1. TlCl3 (thallium(III) chloride) (space group Pnnm): r²SCAN+rVV10 unit-cell volume 420.2 Å³, number of formula units Z 4
2. CdSc6B2Sb (space group P4/mmm): DFT-PBEsol unit cell volume 195.7 Å³, number of formula units Z 1
3. Co4Pd4Si3Ge (space group I4mm): DFT-HSE06 (remark: doubtful: a missing or small moment may come from starting with too little spin, or none) unit cell volume (24 atoms) 302.5 Å³
4. SnS2 (space group R-3m): SevenNet-0+D3(BJ) (machine-learned potential) cell volume V (hexagonal axes) 203.7 Å³, number of atoms in the cell 9
5. Sc4Ta4Sn3Ge (space group I4mm): vdW-DF3-opt1 volume of the unit cell (24 atoms) 488.3 Å³, volume per atom 20.34 Å³
6. Sc2PS (space group P4/mmm): PET-OMAD-S (machine-learned potential) unit cell volume (4 atoms) 70.24 Å³
7. NaZrRhSn (space group F-43m): DFT-HSE06 unit cell volume (16 atoms) 285.9 Å³, volume per atom 17.87 Å³
8. W3AlScO12 (space group P213): DFT-PBEsol cell volume V (68 atoms) 1196 Å³
9. NbWMo2Si2Ge6 (space group Imm2): DFT-PBEsol conventional cell volume 353.9 Å³, number of formula units Z 2
10. CdHf3B4 (space group R-3m): DFT-r2SCAN cell volume (hexagonal axes) 307.2 Å³, number of atoms in the cell 24
11. Mn2NiAuSb2 (space group R3m): DFT-PBE unit cell volume (hexagonal axes, 18 atoms) 355.4 Å³, volume per atom 19.74 Å³
12. ZrAl2O5 (space group Cmcm): MACE-MPA-0 (machine-learned potential) cell volume V (32 atoms) 369.8 Å³